Computed values

Q: What does DFT (r2SCAN) give for Fe4RhPd (F-43m)?
A: The E above hull is 146 meV/atom, the cohesive energy Ec is 4.71 eV per atom, the total density of states (TDOS) at EF is 0.48 per eV per atom, the bare Sommerfeld coefficient is 6.78 mJ/(mol K²) and the volumetric mass density is 9.31 g/cc.

Q: What does DFT (r2SCAN) give for Cu4ScSe4 (I-42m)?
A: The E above hull is 85 meV/atom, the cohesive energy Ec is 3.90 eV per atom, the total density of states (TDOS) at EF is 0.54 per eV per atom, the bare Sommerfeld coefficient is 11.52 mJ/(mol K²) and the volumetric mass density is 5.58 g/cc.

Task: estimate the DFT (r2SCAN) result for In7Sn5Bi (Cm).
Answer: E above hull 84 meV/atom, cohesive energy Ec 2.65 eV per atom, total density of states (TDOS) at EF 0.43 per eV per atom, bare Sommerfeld coefficient 13.3 mJ/(mol K²), volumetric mass density 7.28 g/cc and SOC-corrected formation energy 0.071 eV per atom

Task: estimate the DFT (r2SCAN) result for AgPd2Se4 (Fd-3m).
Answer: E above hull 27 meV/atom, cohesive energy Ec 3.30 eV per atom, total density of states (TDOS) at EF 0.55 per eV per atom, bare Sommerfeld coefficient 9.10 mJ/(mol K²) and volumetric mass density 6.80 g/cc

Task: estimate the DFT (r2SCAN) result for Ba2In4Ga3Sn (P-4m2).
Answer: E above hull 29 meV/atom, cohesive energy Ec 3.01 eV per atom, total density of states (TDOS) at EF 0.23 per eV per atom, bare Sommerfeld coefficient 5.5 mJ/(mol K²), volumetric mass density 6.40 g/cc and SOC-corrected formation energy -0.473 eV per atom

Q: What does DFT (r2SCAN) give for Ti2Nb6Pt (C2/m)?
A: The E above hull is 77 meV/atom, the cohesive energy Ec is 6.17 eV per atom, the total density of states (TDOS) at EF is 1.09 per eV per atom, the bare Sommerfeld coefficient is 23.13 mJ/(mol K²), the volumetric mass density is 9.06 g/cc and the SOC-corrected formation energy is -0.215 eV per atom.

Task: estimate the DFT (r2SCAN) result for ZnGa12Al6 (R-3).
Answer: E above hull 119 meV/atom, cohesive energy Ec 2.89 eV per atom, total density of states (TDOS) at EF 0.34 per eV per atom, bare Sommerfeld coefficient 15.4 mJ/(mol K²) and volumetric mass density 5.23 g/cc

Q: What does DFT (r2SCAN) give for YAg4Zn2 (I4/mmm)?
A: The E above hull is 46 meV/atom, the cohesive energy Ec is 2.83 eV per atom, the total density of states (TDOS) at EF is 0.48 per eV per atom, the bare Sommerfeld coefficient is 7.98 mJ/(mol K²) and the volumetric mass density is 8.55 g/cc.

Q: What does DFT (r2SCAN) give for Cr3NiB6 (Amm2)?
A: The E above hull is 22 meV/atom, the cohesive energy Ec is 5.55 eV per atom, the total density of states (TDOS) at EF is 0.40 per eV per atom, the bare Sommerfeld coefficient is 9.3 mJ/(mol K²) and the volumetric mass density is 5.84 g/cc.

Q: What does DFT (r2SCAN) give for La3PuS4 (C2/m)?
A: The E above hull is 6 meV/atom, the cohesive energy Ec is 5.72 eV per atom, the total density of states (TDOS) at EF is 0.58 per eV per atom, the bare Sommerfeld coefficient is 10.96 mJ/(mol K²), the volumetric mass density is 6.59 g/cc and the SOC-corrected formation energy is -2.349 eV per atom.

Task: estimate the DFT (r2SCAN) result for TaTc (Pm-3m).
Answer: E above hull 0.0 meV/atom, cohesive energy Ec 7.69 eV per atom, total density of states (TDOS) at EF 0.21 per eV per atom, bare Sommerfeld coefficient 1.00 mJ/(mol K²), volumetric mass density 14.52 g/cc and SOC-corrected formation energy -0.590 eV per atom

Q: What does DFT (r2SCAN) give for GdPd2Ge (Pnma)?
A: The E above hull is 0.0 meV/atom, the cohesive energy Ec is 4.92 eV per atom, the total density of states (TDOS) at EF is 0.38 per eV per atom, the bare Sommerfeld coefficient is 3.64 mJ/(mol K²) and the volumetric mass density is 9.93 g/cc.